Computed values

Crystal & Symmetry & System & Theory & Remark & Result \\
\hline
Ba2Au4Ga3Sn & C222 & In substituting for Au (site 2 of 3), 1 in 12 & HSE06 & - & substitution energy 0.35 eV \\
chalcostibite CuSbS2 & - & substitutional nitrogen impurity at the sulfur site, Wyckoff position 4c at (0.12, 0.25, 0.32), growth conditions giving the defect its lowest formation energy & r2SCAN+rVV10 with HSE06 band edges & further charges may be stable & formation energy with Fermi level at valence band top (charge +1) 3.06 eV; formation energy with Fermi level at valence band top (charge -1) 2.97 eV \\
Pd5Te & C2/m & - & r²SCAN & - & plasma frequency 3.41 eV; rms Fermi velocity 3.70 ×10⁵ m/s; resistivity times mean free path 16.9 ×10⁻¹⁶ Ω m²; lowest plasma frequency 2.85 eV; highest plasma frequency 3.81 eV; resistivity times mean free path along best axis 13.9 ×10⁻¹⁶ Ω m² \\
NaBaSbS3 & P21/c & - & r2SCAN+rVV10 shifted to the HSE06 gap & - & refractive index at 589 nm (at 9° from c) 2.38; refractive index at 589 nm (along b) 2.55; refractive index at 589 nm (nearly perpendicular to the bc plane) 2.62 \\